First-principles data

Formula	Symmetry	Theory	Remark	Total spin moment [μB per formula unit]
Ba2Sr3LaTe6	C2/m	r2SCAN+rVV10	-	0.00
Sr2CaSiO5	P4/ncc	r2SCAN	-	0.00
Hf3Ta2Ga2Si	Cmcm	r2SCAN	-	0.00
Ce3GaBr3	Pm-3m	PBE	other calculations of this phase find no net moment	3.34
PaHfTc2	Fm-3m	r2SCAN+rVV10	-	0.00
SrMg5Au2	Immm	r2SCAN	-	0.00
ErAu4	I4/m	PBEsol	other calculations of this phase find no net moment	2.60
NpMn2Si2	I4/mmm	r2SCAN	-	0.00